First-principles data

crystal & space group & theory & largest spin moment within a sphere [μB] \\
\hline
YSc intermetallic & C2/m, No. 12 & DFT (r2SCAN) & 0.24 \\